First-principles data

formula	functional	remark	separation work [J m-2]
PdGe(011)/RbDyO₂(0001) junction	r²SCAN+rVV10	this method failed a lab check: work of separation	0.52